First-principles data

Mg4TeSe2S (space group Pmn2_1, no. 31), (230) slab
functional: r²SCAN
surface energy: 0.5 J/m2